Simulation summary

[r2SCAN] Ba2Pd6GaSn (space group C2/m, No. 12): number of electrons in occupied 4p states per Ga atom = 2.3, gallium 4p band centre (filled states only, Fermi level at zero) = -2.71 eV, number of electrons in occupied 5s states per Sn atom = 1.4, tin 5s band centre (filled states only, Fermi level at zero) = -8.01 eV, number of electrons in occupied 5p states per Sn atom = 2.9, tin 5p band centre (filled states only, Fermi level at zero) = -2.91 eV
[r2SCAN+rVV10] Cs6CaTe4 (space group P63mc, No. 186): magnetic moment = 0.00 μB/atom